SrAl2Te4 (space group P4/nbm) (at 300 K) was studied in r²SCAN+rVV10, where its cubic forces at classical thermal displacements percent of harmonic equals 18, its four phonon percent of heat carrying phonons scattering equals 13 and its tunnelling percent of conductivity equals 4.
Within r²SCAN shifted to the HSE06 gap, tetragonal HgZn(SeCN)4 (space group I-4, No. 82) is found to have a refractive index at 589 nm (across c) of 2.16 and a refractive index at 589 nm (along c) of 2.00.
Within r²SCAN + spin-orbit coupling, electrons as charge carriers in tetragonal BeCdSi2P4 (space group I-4, No. 82) is found to have a Seebeck coefficient at 900 K (doping 1e+18 per cm³) of -674 μV/K, a Seebeck coefficient at 900 K (doping 1e+19 per cm³) of -476 μV/K, a Seebeck coefficient at 900 K (doping 1e+20 per cm³) of -283 μV/K and a Seebeck coefficient at 900 K (doping 1e+21 per cm³) of -122 μV/K.
A self-trapped electron in Si2Se3S (space group Cm) was studied in r²SCAN+rVV10 (remark: no self-trapped carrier was found), where its trapping energy equals 0.00 eV.
orthorhombic K2LiTiP2 (space group Ibam, No. 72) was studied in HSE06 hybrid DFT, where its sizes of the largest moments within atomic spheres (Ti) equals 0.79 μB.
Within r2SCAN meta-GGA, Y3Rh2Ir7 (space group R-3m) is found to have a bulk modulus of 221 GPa.
the Er3Si5/Cd2SeTe (001) contact was studied in r2SCAN meta-GGA, where its interface energy equals -0.174 J/m².
trigonal Li2Nb2Se3Te (space group P3m1, No. 156) was studied in r2SCAN meta-GGA, where its energy of formation equals -1.11 eV/atom.
rhombohedral Sr2Pd3In (space group R-3m, No. 166) (in the Ca2Pd3In lattice) was studied in HSEsol, where its lowest optical phonon at the zone centre (negative if imaginary) equals 77.34 cm⁻¹.
monoclinic CuPdCl4 (space group C2/m, No. 12) was studied in r²SCAN+U+rVV10, where its energy of formation equals -0.64 eV/atom.
Within r²SCAN+U, Rb2UI4Cl2 (space group C2/m) is found to have a sizes of spin moments (with spin-orbit coupling, U) of 1.79 μB and a net spin moment (with spin-orbit coupling) of 1.91 μB per formula unit.
The (11-28) surface of hexagonal Ba4Zn3Ga5 (space group P-6m2, No. 187) was studied in r2SCAN meta-GGA, where its work function equals 2.87 eV.
Within r2SCAN meta-GGA, tetragonal MgHf4Pd15 (space group P4/mmm, No. 123) is found to have an electrons per atom (filled shells, Hf 5d) of 2.7, a band centre from the Fermi level (filled shells, Hf 5d) of -3.33 eV, an electrons per atom (filled shells, Pd 4d) of 9.3 and a band centre from the Fermi level (filled shells, Pd 4d) of -3.13 eV.
an Ag (110)/InVO4 (112) stack was studied in r²SCAN+rVV10 (remark: this method failed a lab check: work of separation), where its work of separation equals 1.19 J/m².
The (110) surface of tetragonal Sc4AgCu (space group P4/mmm, No. 123) (9.1 Å slab) was studied in HSE06 hybrid DFT, where its work function equals 3.23 eV.
The (111) surface of cubic Rh2CuGe (space group Fm-3m, No. 225) (top layer Cu, then Rh) was studied in r2SCAN meta-GGA, where its work function equals 4.45 eV.
orthorhombic Ag2HgGeSeS3 (space group Pmn21, No. 31) was studied in r²SCAN+rVV10, where its volume equals 23.4 Å³/atom.
N on O's site in Ca2Ge7O16 (space group P-4b2) (site 8i at 0.07 0.86 0.34) was studied in r²SCAN with HSE06 band edges, where its emission width at 300 K (hole capture at charge -1) equals 0.71 eV.
The (10-11) surface of hexagonal Sn3WO6 (space group P63, No. 173) was studied in r²SCAN+rVV10 (remark: perhaps lowered by a distortion), where its surface energy equals 0.39 J/m2.
Within MACE-MPA-0 (machine-learned potential), orthorhombic Ta3VCo2 (space group Fmm2, No. 42) is found to have a transverse speed of sound in a polycrystal of 2.218 km/s and an elastic Debye temperature of 301.5 K.
rhombohedral Sc3Nb4FeC8 (space group R-3m, No. 166) was studied in DFT (PBEsol), where its shear modulus equals 175 GPa and its Young's modulus equals 424 GPa.
Within r2SCAN meta-GGA, triclinic Fe3Co (space group P-1, No. 2) is found to have a states at the Fermi level per eV per atom of its element (Fe 3d) of 0.27 and a states at the Fermi level per eV per atom of its element (Co 3d) of 0.17.
cubic LiAgS (space group F-43m, No. 216) was studied in M11-L, where its calculated band gap equals 0.96 eV.
orthorhombic sodium triniobate (NaNb3O8) (space group Pmmn, No. 59) was studied in r2SCAN meta-GGA, where its field gradient Vzz (Na) equals -0.56 ×10²¹ V/m², its field gradient's asymmetry (Na) equals 0.36, its quadrupole coupling size (Na) equals 1.41 MHz and its highest NQR line (Na) equals 0.721 MHz.